HSE06 predicts that Ti3WAl2 (space group P4/mmm) has a computed band gap Eg of 0.0 eV.